We ran r2SCAN on LiAc4CuO8 (space group Cmmm, orthorhombic) and found that its quadrupole coupling size (Cu) is 56.2 MHz and its highest NQR line (Cu) is 28.1 MHz.

When RbNiPuSe3 (space group P2_1/m, monoclinic) is calculated with r²SCAN+rVV10, the quadrupole coupling size (Ni) is 17.4 MHz and the highest NQR line (Ni) is 8.71 MHz.

We ran r2SCAN on Ca2MgPd4Ge3 (space group P-4m2, tetragonal) and found that its quadrupole coupling size (Mg) is 1.59 MHz and its highest NQR line (Mg) is 0.477 MHz.

We ran r2SCAN on Sr6YGa(BO3)6 (space group R-3, rhombohedral) and found that its quadrupole coupling size (B) is 2.62 MHz and its highest NQR line (B) is 1.32 MHz.

We ran r2SCAN on Cr2Zn2Al7 (space group C2/m, monoclinic) and found that its quadrupole coupling size (Zn) is 15.6 MHz and its highest NQR line (Zn) is 4.56 MHz.

When BaSrBi (space group P4/nmm, tetragonal) is calculated with r²SCAN+rVV10, the quadrupole coupling size (Sr) is 26.7 MHz, the highest NQR line (Sr) is 4.46 MHz, the field gradient Vzz (Bi) is 7.19 ×10²¹ V/m², the field gradient's asymmetry (Bi) is 0.00, the quadrupole coupling size (Bi) is 73.3 MHz and the highest NQR line (Bi) is 12.2 MHz.

We ran r²SCAN+rVV10 on Y8GeBi3Te4 (space group R-3m) and found that its quadrupole coupling size (Bi) is 38.6 MHz and its highest NQR line (Bi) is 6.44 MHz.

We ran r²SCAN+U on InCr(BF4)2 (space group C2/m) and found that its quadrupole coupling size (Cr) is 49.5 MHz, its highest NQR line (Cr) is 24.8 MHz, its field gradient Vzz (B) is -0.27 ×10²¹ V/m², its field gradient's asymmetry (B) is 0.73, its quadrupole coupling size (B) is 0.269 MHz and its highest NQR line (B) is 0.146 MHz.

When Ta4CoCu (space group P4/mcc, tetragonal) is calculated with r2SCAN, the quadrupole coupling size (Co) is 6.25 MHz, the highest NQR line (Co) is 1.34 MHz, the field gradient Vzz (Cu) is 3.90 ×10²¹ V/m², the field gradient's asymmetry (Cu) is 0.00, the quadrupole coupling size (Cu) is 20.7 MHz and the highest NQR line (Cu) is 10.4 MHz.

We ran r2SCAN on La2Au3ZnSn4 (space group P-4m2) and found that its quadrupole coupling size (Zn) is 12.8 MHz and its highest NQR line (Zn) is 3.83 MHz.

When Ti2IrPdCu2In2 (space group P-4m2, tetragonal) is calculated with r2SCAN, the quadrupole coupling size (Pd) is 5.17 MHz, the highest NQR line (Pd) is 1.55 MHz, the field gradient Vzz (In) is -1.76 ×10²¹ V/m², the field gradient's asymmetry (In) is 0.82, the quadrupole coupling size (In) is 32.9 MHz and the highest NQR line (In) is 5.17 MHz.

When C16H16BrNO5 (space group P2_1, monoclinic) is calculated with r²SCAN+rVV10, the quadrupole coupling size (Br) is 537 MHz and the highest NQR line (Br) is 269 MHz.

When CsNaC2 (space group Pbcm, orthorhombic) is calculated with r2SCAN, the quadrupole coupling size (Na) is 2.11 MHz and the highest NQR line (Na) is 1.10 MHz.

We ran r2SCAN on Ba8Au2InN (space group Cmmm) and found that its quadrupole coupling size (N) is 0.229 MHz and its highest NQR line (N) is 0.216 MHz.

When NbVMo4 (space group P4/mmm) is calculated with r2SCAN, the quadrupole coupling size (V) is 0.770 MHz and the highest NQR line (V) is 0.165 MHz.

When Cs2SrCo3F12 (space group C2/m) is calculated with r²SCAN+U, the quadrupole coupling size (Sr) is 56.6 MHz and the highest NQR line (Sr) is 8.97 MHz.

We ran r²SCAN+U on Na2Cu2PoO6 (space group C2/m, monoclinic) and found that its quadrupole coupling size (Cu) is 73.0 MHz, its highest NQR line (Cu) is 36.6 MHz, its field gradient Vzz (Po) is 20.3 ×10²¹ V/m² and its field gradient's asymmetry (Po) is 0.98.

We ran r2SCAN on CaPd4InSn2 (space group R-3m) and found that its quadrupole coupling size (In) is 73.7 MHz, its highest NQR line (In) is 12.3 MHz, its field gradient Vzz (Sn) is 6.65 ×10²¹ V/m² and its field gradient's asymmetry (Sn) is 0.00.

When Pu2AsO2 (space group P-3m1, trigonal) is calculated with r2SCAN, the quadrupole coupling size (O) is 0.868 MHz and the highest NQR line (O) is 0.254 MHz.

When In2ZrBr6 (space group P4/mnc, tetragonal) is calculated with r²SCAN+rVV10, the quadrupole coupling size (Zr) is 6.22 MHz and the highest NQR line (Zr) is 1.87 MHz.

When NaLaRhH5 (space group P4/nmm) is calculated with r2SCAN, the quadrupole coupling size (La) is 17.3 MHz, the highest NQR line (La) is 3.72 MHz, the field gradient Vzz (Rh) is -5.46 ×10²¹ V/m² and the field gradient's asymmetry (Rh) is 0.00.

We ran r2SCAN on ThCoGe (space group Cmcm, orthorhombic) and found that its quadrupole coupling size (Co) is 70.2 MHz, its highest NQR line (Co) is 15.0 MHz, its field gradient Vzz (Ge) is 4.30 ×10²¹ V/m², its field gradient's asymmetry (Ge) is 0.30, its quadrupole coupling size (Ge) is 20.4 MHz and its highest NQR line (Ge) is 3.37 MHz.

We ran r²SCAN+U on InCrWO6 (space group P-31c, trigonal) and found that its quadrupole coupling size (Cr) is 1.08 MHz, its highest NQR line (Cr) is 0.539 MHz, its field gradient Vzz (W) is 9.12 ×10²¹ V/m², its field gradient's asymmetry (W) is 0.00, its field gradient Vzz (O) is -4.68 ×10²¹ V/m² and its field gradient's asymmetry (O) is 0.92.

We ran r2SCAN on Mn2PdZn9 (space group C2/m, monoclinic) and found that its quadrupole coupling size (Pd) is 62.2 MHz and its highest NQR line (Pd) is 16.9 MHz.